First-principles data

| Compound | Symmetry | Functional | Result |
|---|---|---|---|
| MnFe2 | P-3m1 | DFT-PBEsol | volume of the conventional unit cell (Z = 2) 64.15 Å³ |
| Fe5Co2Ge | Fmmm | DFT-PBE | unit cell volume (Z = 4) 373.4 Å³ |
| TcBe4Si | F-43m | DFT-r2SCAN | conventional cell volume 221.0 Å³; number of atoms in the cell 24 |
| MgAu2Al | P4/mmm | MACE-MPA-0 (machine-learned potential) | cell volume V (Z = 1) 68.04 Å³; volume per atom 17.01 Å³ |
| half-Heusler MgPtSn | - | MS-PBEl | unit-cell volume 249.9 Å³; number of atoms in the cell 12; volume per atom 20.82 Å³ |
| 1T-TiSe2 | P-3m1 | DFT (LDA) | volume of the unit cell (3 atoms) 59.56 Å³ |
| β-HfNI | - | rev-vdW-DF2 | volume of the unit cell (hexagonal axes) 371.7 Å³; number of formula units Z 6 |
| Zn3S2Se | P3m1 | MACE-MPA-0 (machine-learned potential) | volume of the conventional unit cell 128.1 Å³; number of atoms in the cell 6; volume per atom 21.35 Å³ |